First-principles data

When Al3Ni5 in Im-3m, no. 229 is calculated with r2SCAN, the formation energy per atom is -0.5 eV atom⁻¹. When CoScSn in Pnma, no. 62 (without spin polarization) is calculated with r2SCAN, the formation energy per atom is -0.4 eV atom⁻¹. When S6TlYZr in C2/m, no. 12 is calculated with r²SCAN+rVV10, the volumetric mass density is 4.62 g/cm3, the energy above the convex hull of competing phases is 8 meV per atom and the cohesive energy per atom is 4.86 eV atom⁻¹. We ran HSE06 on H8Li3N4Na in I-4, no. 82 and found that its average volume per atom is 9 Å³/atom. When CY2 in R-3m, no. 166 (uniaxial [0001] strain of +3%, laterally clamped) is calculated with r2SCAN, the D(E) averaged from about 0.2 eV below to about 0.2 eV above EF is 0.792 states/eV per atom, the average electron speed at the Fermi level is 2.383 10⁵ m/s, the direction-averaged Drude plasma frequency is 2.438 eV, the ab-plane unscreened plasma frequency is 2.820 eV, the intraband plasma energy for polarisation parallel to the c axis is 1.388 eV and the mean ρ0 × λ over crystal directions is 20.39 10⁻¹⁶ Ω m². We ran r²SCAN+rVV10 on Sr(OH)Cl·H2O in Cm, no. 8 and found that its formation energy per atom is -1.8 eV atom⁻¹. When BiK2Tl in Fm-3m, no. 225 is calculated with r2SCAN, the volumetric mass density is 5.58 g/cm3 and the cohesive energy per atom is 1.85 eV atom⁻¹. When F4NaW in P2/c, no. 13 is calculated with r²SCAN+U, the magnetization M is 0.0 Bohr magnetons per atom. We ran HSE06 on CdCsI3 in R-3m, no. 166 and found that its computed minimum vertical gap between the valence and conduction bands is 1.60 eV. When CaLaNa3Se4 in P-43m, no. 215 is calculated with PBEsol, the hole effective mass (harmonic mean over directions) is 1.351 m_e, the Voigt–Reuss–Hill shear modulus is 7.12 GPa, the isotropic Young's modulus in the Voigt–Reuss–Hill (VRH) scheme is 19.96 GPa, the C11 is 44.79 GPa and the C12 is 28.40 GPa. Experimentally, AlTi (phase not stated) has a resistivity of 48.5 μΩ cm (fused sample). We ran r2SCAN on γ-AlTi in P4/mmm, no. 123 and found that its lowest Γ-point phonon frequency excluding acoustic modes (imaginary reported as negative) is 278.3 1/cm, its phonon-limited basal-plane resistivity at 300 K is 14.51 micro-ohm cm, its phonon-limited electrical resistivity ρc at 300 K is 26.51 micro-ohm cm, its dimensionless electron–phonon coupling λel-ph is 0.384 and its electron mean free path λ (300 K) is 6.111 nm. We ran r2SCAN on Fe3Ir3Ga2 in P-4m2 and found that its formation energy per atom is -0.3 eV atom⁻¹.